Calculated properties

- rocksalt dysprosium monoselenide: linear response in PBEsol electron-phonon coupling constant 0.75
- Sc2B2C [R-3m], spin-orbit: if heavy: linear response in r2SCAN electron-phonon coupling constant 0.37
- AlB [R3m, No. 160]: linear response in r2SCAN electron-phonon coupling constant 0.50
- MgZr<sub>4</sub>C<sub>3</sub> [R-3m, No. 166]: linear response in r2SCAN electron-phonon coupling constant 0.21
- tetragonal pentamolybdenum trisilicide [I4/mcm, No. 140]: linear response in r2SCAN electron-phonon coupling constant 0.48